First-principles data

Formula	Symmetry	Method	Remark	Magnetic moment [μB/formula unit]
BaRuCoO6	P-31m	DFT (PBEsol)	another spin order may be lower	1.76
RbNiBiF6	P3	optPBE-vdW	another spin order may be lower	2.00
PdCrSe4	Imma	r2SCAN meta-GGA	-	0.00
CaLaNiFeO6	Pc	r2SCAN meta-GGA	-	5.0
CuCdGe3As5	P1	r2SCAN+rVV10	-	0.00
L21 Cu2ZrAl	-	r2SCAN+rVV10	-	0.00
DyZrSb	I4/mmm	r2SCAN meta-GGA	4f moments left out; the magnetic order is undecided	0.21
CrNiC	Pmn21	r2SCAN meta-GGA	-	0.00
CrPb	P21	TM	-	0.00
Rb2AgNbS4	Fddd	HSEsol	-	0.00
MnUF6·3H2O	C2/c	r2SCAN+U	-	7.00
Sb2MnFeO6	R3	r2SCAN meta-GGA	not the ground state	7.88
Cr2Ti2HfZrN6	C2	DFT (PBEsol)	another spin order may be lower	4.29
LiCoPO4	Cc	r2SCAN+U	-	0.00
NiTi(PO4)2	P21/m	r2SCAN+U	-	0.00
Lu2(CN2)3	C2/m	rev-vdW-DF2	-	0.00
InGaTe2	I4/mcm	HSE06+D3	-	0.00
Au4Cd3Zn	P4/mmm	r2SCAN meta-GGA	-	0.00
Ni2Pt	Cmcm	r2SCAN meta-GGA	-	2.0
NaPrMn2O6	Imm2	r2SCAN meta-GGA	4f moments left out	0.00
FePd4Ni4	I4/mmm	DFT (PBEsol)	another spin order may be lower	6.95
LaRh3Ge2	P6/mmm	r2SCAN meta-GGA	-	0.00
MnCoNiSi	F-43m	r2SCAN meta-GGA	-	5.86
BaTe2O6	Cmcm	r2SCAN+rVV10	-	0.00
Ag2FeSnS4	Fmm2	OFR2	-	0.00
Ni5Cu	P4/mmm	DFT (PBEsol)	-	2.82
Na2FeAgAs2	P-4m2	r2SCAN meta-GGA	-	0.00
KCuAlF6	Pnma	r2SCAN meta-GGA	-	0.00
Bi2CoFeO6	R3	DFT (PBEsol)	other calculations of this phase find no net moment	5.00
La5Y2Rh3	I213	r2SCAN meta-GGA	-	1.42
Pb4Sn2VSbO13	P21	r2SCANh	-	0.00
LaCuSe2	P21/c	r2SCAN meta-GGA	-	0.00